DFT results

Crystal & Symmetry & Method & Result \\
\hline
WMo & Fd-3m & r2SCAN+SOC & conventional cell volume 252.5 Å³; number of atoms in the cell 16; volume per atom 15.78 Å³ \\
Al₂Pt₃Sr & P6/mmm, No. 191 & r2SCAN meta-GGA & conventional cell volume 109.4 Å³; number of atoms in the cell 6 \\
ZrNiAl2 & Cmcm & r2SCAN+rVV10 & conventional cell volume 248.6 Å³; number of atoms in the cell 16; volume per atom 15.54 Å³ \\
GaAlN2 & P4/mmm & DFT-LDA & conventional cell volume 34.72 Å³; number of formula units Z 1; volume per atom 8.681 Å³ \\
CdCsS₃Sc & Cmcm, No. 63 & PET-OMat-S (machine-learned potential) & conventional cell volume 662.5 Å³; number of formula units Z 4 \\
CuKSe & P-6m2, No. 187 & GGA-PBEsol & conventional cell volume (3 atoms) 70.33 Å³ \\
ordered Sr₁.₅Ca₀.₅AuSb & P-4m2, No. 115 & PET-OMAD-S (machine-learned potential) & conventional cell volume 225.2 Å³; number of atoms in the cell 8; volume per atom 28.15 Å³ \\
Ag4CuAl5 & P-6m2 & MACE-MPA-0 (machine-learned potential) & conventional cell volume 161.9 Å³; number of formula units Z 1 \\
PtSe₂Te₂Ti & Pm, No. 6 & r2SCAN+rVV10 & conventional cell volume 147.8 Å³; number of formula units Z 1 \\
B₂HLiO₄ & Pc, No. 7 & r2SCAN meta-GGA & conventional cell volume 113.6 Å³; number of formula units Z 2 \\
Ag₃AlBa₃Cd₂Ge₆ & F222, No. 22 & PET-OMAD-S (machine-learned potential) & conventional cell volume (60 atoms) 1359 Å³ \\
BaSSr₂Te₂ & C2/c, No. 15 & HSE12s & conventional cell volume 867.5 Å³; number of atoms in the cell 24 \\
MgN₂Zr & R-3m, No. 166 & r2SCANh & conventional cell volume (hexagonal axes, Z = 3) 136.9 Å³ \\
Ag₃Cu₃In₂Sn₂ & Pm, No. 6 & DFT-LDA & conventional cell volume (Z = 1) 179.0 Å³ \\
AgAlCuPt & Pmmm, No. 47 & GGA-PBEsol & conventional cell volume 56.98 Å³; number of atoms in the cell 4; volume per atom 14.24 Å³ \\
Mg₆MnRh₅ & Cmmm, No. 65 & r2SCAN meta-GGA & conventional cell volume 363.6 Å³; number of atoms in the cell 24 \\
ordered InP₀.₂₅As₀.₂₅Sb₀.₅ & C2, No. 5 & GGA-PBEsol & conventional cell volume (32 atoms) 977.1 Å³; volume per atom 30.53 Å³ \\
Al₃CCr₂Si & Fd-3m, No. 227 & GGA-PBEsol & conventional cell volume 1415 Å³; number of atoms in the cell 112 \\
Be₂F₈Zr & I-4, No. 82 & r2SCAN meta-GGA & conventional cell volume 227.7 Å³; number of formula units Z 2 \\
ordered PbHf₀.₅Ti₀.₅O₃ & P4/mmm, No. 123 & LAK & conventional cell volume 134.3 Å³; number of atoms in the cell 10 \\
STl₂ & P6₃/mmc, No. 194 & HSE06+D3 & conventional cell volume 175.0 Å³; number of formula units Z 2; volume per atom 29.17 Å³ \\
HMnSiZr & P4/nmm, No. 129 & GGA-PBE & conventional cell volume 97.52 Å³; number of atoms in the cell 8 \\
Ca₃GeSe₄ & Pmn2₁, No. 31 & r2SCAN+rVV10 & conventional cell volume 410.1 Å³; number of atoms in the cell 16; volume per atom 25.63 Å³ \\
O₈Ru₃Ta & R-3, No. 148 & SevenNet-0 (machine-learned potential) & conventional cell volume (hexagonal axes, 36 atoms) 367.1 Å³ \\
Fe₂PtTa & I-4m2, No. 119 & r2SCAN meta-GGA & conventional cell volume 112.5 Å³; number of atoms in the cell 8; volume per atom 14.06 Å³ \\
Ag₂Se₅Sr₂Ti & C2/m, No. 12 & GGA-PBEsol & conventional cell volume (20 atoms) 467.3 Å³ \\
LiAlTe2 & I-42d & r2SCANh & conventional cell volume 479.7 Å³; number of atoms in the cell 16 \\
CuNdS₂ & P2₁/c, No. 14 & GGA-PBE & conventional cell volume 322.1 Å³; number of formula units Z 4 \\
MgPdSrZn & R3m, No. 160 & GGA-PBEsol & conventional cell volume (hexagonal axes) 285.5 Å³; number of atoms in the cell 12 \\
CHf₂Zn & R-3m, No. 166 & r2SCAN meta-GGA & conventional cell volume (hexagonal axes, 12 atoms) 192.0 Å³ \\
Cd₃MgS₄ & P3m1, No. 156 & HISS & conventional cell volume 195.5 Å³; number of formula units Z 1 \\
NiAs-type ScTe & - & MS2 & conventional cell volume (Z = 2) 100.8 Å³ \\